{"compound": "PbIn2UBr8", "space_group": "P-1", "method": "r2SCAN+U", "magnetic moment [μB per atom]": 0.17}
{"compound": "monoclinic Na2UPuTe4", "space_group": "P2/m", "method": "r2SCAN+rVV10", "spin polarization of the current [%]": 100}